α-BaZr(PO4)2 (C2/m), (001) surface, ending in half a plane of Ba over O, from the bulk band edges
functional: HSE06
surface IP: 5.5 eV

(100)-oriented BaLaMgRuO<sub>6</sub> surface (I-4), terminated by 2 O, with BaLaMgRuO<sub>2</sub> beneath, from the bulk band edges
functional: r2SCAN
surface IP: 5.6 eV